First-principles data

RbK2H2F in I4/mmm, neutral H vacancy, 30-atom cell, from the pure elements; HSE06 hybrid DFT (remark: doubtful: it includes the strain energy of another functional's geometry); formation energy 1.10 eV
Mn6O5F7 in C2; HSE06 hybrid DFT; theoretical band gap 0.00 eV
NiS2 in P63mc, -3.6% uniaxial strain along [11-20], other dimensions held; PBEsol+DMFT; largest lasting moment of a d shell in the paramagnet 0.053 μB; largest instantaneous moment of a d shell 1.110 μB; mass enhancement of the quasiparticles 1.097
orthorhombic BaFe<sub>3</sub>(PO<sub>4</sub>)<sub>3</sub> in Imma; r²SCAN+U; theoretical band gap 0.70 eV
WAlSi in I4mm; r2SCAN meta-GGA; field gradient Vzz (Si) 0.80 ×10²¹ V/m²; field gradient's asymmetry (Si) 0.00
Sr5Tl3 in Fmmm, neutral Tl vacancy (site 1 of 3), 32-atom cell; r2SCAN meta-GGA; mean outward shift of the defect site's first shell of neighbours 0.111 Å; largest shift of a host atom 0.127 Å
Ca2CoIr3 in R-3m; r2SCAN meta-GGA; sizes of spin moments (with spin-orbit coupling, Co) 1.61 μB; sizes of spin moments (with spin-orbit coupling, Ir) 0.08 μB; net spin moment (with spin-orbit coupling) 1.56 μB per formula unit
hexagonal ThPtGa in P-62m; r2SCAN meta-GGA; phonon energy below which half of the resistivity at 77 K lies 9.7 meV
orthorhombic Co<sub>3</sub>Ir in Pmmn; r2SCAN meta-GGA; interband ε2 (0.5 eV) 43; interband ε2 (0.75 eV) 37; interband ε2 (1 eV) 33; interband ε2 (1.25 eV) 36; interband ε2 (1.5 eV) 46; interband ε2 (2 eV) 39
tetragonal MgPd<sub>5</sub>Ag<sub>4</sub> in P4/mmm; r2SCAN meta-GGA; plasma frequency 5.97 eV; rms Fermi velocity 10.3 ×10⁵ m/s; resistivity times mean free path 14.4 ×10⁻¹⁶ Ω m²; lowest plasma frequency 5.66 eV; highest plasma frequency 6.12 eV; resistivity times mean free path along best axis 13.5 ×10⁻¹⁶ Ω m²
Ba2Cu2AsSbF2 in P4mm, +2.4% biaxial strain in the (001) plane; r2SCAN meta-GGA; strain normal to the (001) plane -3.352 %
cubic BaZn in Pm-3m, (110) face; RPBE (remark: relaxed again to a volume 8% larger than its try's); adsorption energy of N by RPBE -0.21 eV
Cu2GaBS4 in I-4, S on Ga's site, in the growth that favours it most; r²SCAN with HSE06 band edges (remark: further charges may be stable); formation energy with Fermi level at valence band top (charge 0) 2.85 eV; formation energy with Fermi level at valence band top (charge -1) 3.99 eV; formation energy with Fermi level at valence band top (charge -2) 5.72 eV; formation energy with Fermi level at valence band top (charge -3) 7.98 eV
K2Cu3(SeO3)4 in P-1; r²SCAN and HSE06; electronic permittivity 3.21; ionic permittivity 4.39; refractive index 1.79; birefringence 0.158; reflectance below the gap 0.080; electronic polarisability 31.3 Å³ per formula unit
PuRh2 in Fd-3m; r2SCAN meta-GGA; mean Bader charge (Pu) 1.25 e; mean Bader charge (Rh) -0.63 e
trigonal BaSrZn<sub>2</sub>Si<sub>2</sub> in P-3m1; r2SCAN meta-GGA; unscreened plasma energy of free electrons 2.04 eV; least unscreened plasma energy over polarisations 1.03 eV; lowest plasmon 11.25 eV; sunlight absorbed by an opaque piece 58 %; daylight through a 10 nm film 34 %; width of hyperbolic range 0.00 eV